α-tin(II) oxide (space group P4/nmm); rev-vdW-DF2; unit cell volume 71.65 Å³; number of atoms in the cell 4
monoclinic Hf2TiGeO8 (space group Cm); SevenNet-0 (machine-learned potential); conventional cell volume 319.8 Å³; number of formula units Z 2
rhombohedral NaLuO2 (space group R-3m); MACE-MPA-0 (machine-learned potential); unit cell volume (hexagonal axes, 12 atoms) 159.7 Å³; volume per atom 13.31 Å³
tetragonal Hg3SSe2 (space group I-4m2); SevenNet-0 (machine-learned potential); unit cell volume (12 atoms) 354.6 Å³; volume per atom 29.55 Å³
TiWN2 (space group P3m1); GGA-PBE; unit-cell volume (Z = 1) 47.82 Å³
tetragonal ordered NaIn0.5Al0.5Se2 (space group I-4); OFR2; conventional cell volume (16 atoms) 442.8 Å³
tetragonal B2NSb (space group P-4m2); PW91; unit cell volume (Z = 1) 49.15 Å³
triclinic C6H8O4 (space group P-1); SevenNet-0+D3(BJ) (machine-learned potential); unit cell volume (18 atoms) 157.9 Å³; volume per atom 8.774 Å³
monoclinic Gd2Y3P4 (space group C2/m); GGA-PBE; volume of the unit cell 450.9 Å³; number of formula units Z 2
trigonal TaNbMo2P4 (space group P3m1); GGA-PBE; unit cell volume 122.0 Å³; number of formula units Z 1; volume per atom 15.25 Å³
tetragonal Si3O4N2H2 (space group I-42m); r²SCAN; cell volume (Z = 4) 655.6 Å³
monoclinic Cs4PdNiSb4 (space group C2/m); SevenNet-0 (machine-learned potential); unit cell volume 760.1 Å³; number of formula units Z 2
hexagonal dilithium carbonate (space group P63/mmc); r²SCAN; cell volume 113.3 Å³; number of atoms in the cell 12; volume per atom 9.440 Å³
MgSnH6 (space group R-3); SevenNet-0 (machine-learned potential); cell volume (hexagonal axes, Z = 3) 284.6 Å³
rhombohedral ZrTaCo3Ni (space group R3m); BEEF-vdW; cell volume (hexagonal axes, 18 atoms) 240.3 Å³
tetragonal ordered Ta0.75Nb0.25Mo (space group P4/mmm); GGA-PBEsol; unit cell volume (8 atoms) 130.5 Å³
cubic Laves phase LaAl2 (space group Fd-3m); GGA-PBEsol; volume of the conventional unit cell (Z = 8) 524.8 Å³
trigonal Pd4Se3S5 (space group P3m1); rVV10; unit cell volume 231.2 Å³; number of formula units Z 1; volume per atom 19.26 Å³
tetragonal In2GaP3 (space group I-4m2); LDA; cell volume V 276.4 Å³; number of formula units Z 2; volume per atom 23.04 Å³
cubic plutonium (space group Fm-3m); MACE-MPA-0 (machine-learned potential) (remark: not the ground state); cell volume V 93.58 Å³; number of atoms in the cell 4; volume per atom 23.39 Å³
hexagonal AgInSn (space group P63mc); AM05; conventional cell volume 142.5 Å³; number of atoms in the cell 6
tetragonal WPtAg (space group P4/nmm); HSE06; unit-cell volume 95.98 Å³; number of atoms in the cell 6
tetragonal Y6ZnAg (space group I4/mmm); LDA; unit-cell volume 409.0 Å³; number of atoms in the cell 16; volume per atom 25.56 Å³
monoclinic Mg4ZnCdO6 (space group C2/m); LDA; cell volume (Z = 2) 233.4 Å³